First-principles data

| crystal | symmetry | functional | result |
|---|---|---|---|
| Ag6HgGa intermetallic | P4/mmm | DFT-HSE06 | cell volume (Z = 1) 143.7 Å³ |
| TaNb2MoW2 intermetallic | C2/m | PET-MAD-S 1.6 (machine-learned potential) | unit-cell volume 404.1 Å³; number of formula units Z 4 |
| lithium aluminum selenide | I-42d | DFT (LDA) | unit cell volume (Z = 4) 356.5 Å³ |
| rhombohedral bismuth triiodide | - | r²SCAN+D4 | volume of the conventional unit cell (hexagonal axes, Z = 6) 1060 Å³; volume per atom 44.15 Å³ |
| Ga3AlP4 | Cm | PET-OMAD-S (machine-learned potential) | unit cell volume 323.3 Å³; number of formula units Z 2 |
| hafnium zirconium niobium sulfide Hf2ZrNbS8 | Pm | rVV10 | volume of the conventional unit cell 264.1 Å³; number of atoms in the cell 12 |
| Mo2O13P3 | P21/c | r²SCAN+U | unit cell volume 1128 Å³; number of atoms in the cell 72 |
| Er3GaS6 | Cmc21 | DFT-r2SCAN | volume of the unit cell (Z = 4) 888.8 Å³ |
| manganese palladium germanide Mn9Pd10Ge8 | Cm | DFT-r2SCAN | unit cell volume 814.3 Å³; number of atoms in the cell 54 |
| lanthanum copper gallium antimonide La2CuGaSb | P4/mmm | MACE-MPA-0 (machine-learned potential) | unit cell volume 141.1 Å³; number of atoms in the cell 5 |
| Fe3PtNi2 intermetallic | Cmmm | EAM (force field) | volume of the conventional unit cell (12 atoms) 138.5 Å³ |
| Ga3AsSb2 | P3m1 | DFT-PBE | cell volume V (6 atoms) 167.7 Å³ |
| vanadium sulfide V4S7 | C2/m | r²SCAN+rVV10 | volume of the unit cell (Z = 12) 2354 Å³ |
| PtRh2Ni3Al6 intermetallic | Pmm2 | DFT-PBEsol | conventional cell volume 152.5 Å³; number of atoms in the cell 12; volume per atom 12.71 Å³ |
| platinum palladium nickel silicide Pt2PdNiSi4 | Pm | MACE-MPA-0 (machine-learned potential) | cell volume 115.2 Å³; number of atoms in the cell 8 |
| LuAlF6 | Fm-3m | r²SCAN0 | cell volume 480.3 Å³; number of atoms in the cell 32 |
| Os6Y2Ca2KSi6 | I4/mmm | DFT-r2SCAN | cell volume V 713.7 Å³; number of atoms in the cell 34 |
| monoclinic KO3Cl | P21/m | MACE-MPA-0 (machine-learned potential) | cell volume V (10 atoms) 191.4 Å³; volume per atom 19.14 Å³ |
| aluminum tin telluride Al2SnTe | I-42d | SevenNet-0 (machine-learned potential) | unit cell volume 499.4 Å³; number of atoms in the cell 16 |
| SiGe | P3m1 | PET-OMAD-S (machine-learned potential) | volume of the unit cell 212.0 Å³; number of atoms in the cell 10 |
| yttrium indium fluoride YInF6 | P4/mmm | r²SCAN+SOC | cell volume (Z = 1) 153.4 Å³ |
| magnesium beryllium mercury telluride MgBeHg2Te4 | P3m1 | AM05 | conventional cell volume (Z = 1) 253.1 Å³; volume per atom 31.64 Å³ |
| Mg2RhIn | Cmcm | PET-MAD-S 1.6 (machine-learned potential) | volume of the conventional unit cell 281.2 Å³; number of formula units Z 4 |
| RbLiWO4 | P31c | DFT-PBEsol | volume of the unit cell (Z = 2) 255.0 Å³ |